DFT results

Task: estimate the hybrid DFT (HSE06) result for Zr$_{2}$WN$_{4}$ (P6$_{3}$/m).
Answer: unit cell volume 506.1 Å³ and number of atoms in the cell 42